Simulation summary

Formula, Symmetry, Case, Method, Result
Pt2PdSe6, P-31m, "P-31m ordering, 67% unlike pairs", DFT-LDA, density of states within about 0.4 eV of the Fermi energy 0.319 states/eV per atom
ordered Cs0.5Rb0.5CdSb, P4mm, -, r²SCAN+rVV10, density of states within about 0.4 eV of the Fermi energy 0.101 states/eV per atom
Ni2InSn3, P42/mcm, -, BEEF-vdW, density of states within about 0.4 eV of the Fermi energy 0.372 states/eV per atom
ordered Ta0.5Nb1.5TiC3, C2/m, -, DFT (PBEsol), density of states within about 0.4 eV of the Fermi energy 0.328 states/eV per atom
RuCo5Al6, Cmmm, "Ni_Co (site 3 of 3), doped with 20% nickel", PBEsol+SOC, density of states within about 0.4 eV of the Fermi energy 0.429 states/eV per atom
cubic perovskite BaFeO3, -, "Ta_Ba, 1-in-8 replacement", r²SCAN-L, density of states within about 0.4 eV of the Fermi energy 0.310 states/eV per atom; spin polarization around the Fermi energy -34.09 %; highest spin moment of any atom 3.147 μB
Ti5Ru2C3, R-3m, "neutral V_Ru, supercell of 40 atoms", r²SCAN+SOC, density of states within about 0.4 eV of the Fermi energy 0.503 states/eV per atom
Mo4C3Si, Pmm2, "Ga_Si, 1-in-4 replacement", r²SCAN+SOC, density of states within about 0.4 eV of the Fermi energy 0.380 states/eV per atom
Pt3Au, R-3m, -, EV93, density of states within about 0.4 eV of the Fermi energy 1.165 states/eV per atom
cubic potassium copper trifluoride, -, "Cl_F, doped with 4.17% chlorine", DFT (PBEsol), density of states within about 0.4 eV of the Fermi energy 0.328 states/eV per atom
Co2TiSi2, I4/mmm, -, r2SCAN meta-GGA, density of states within about 0.4 eV of the Fermi energy 0.546 states/eV per atom
Co2IrPtAl12, Pm, -, DFT (PBEsol), density of states within about 0.4 eV of the Fermi energy 0.600 states/eV per atom; spin polarization around the Fermi energy -21.80 %; highest spin moment of any atom 1.044 μB; alloy formation enthalpy from the R3m parent compounds CoPtAl6 and CoIrAl6 5.934 meV/atom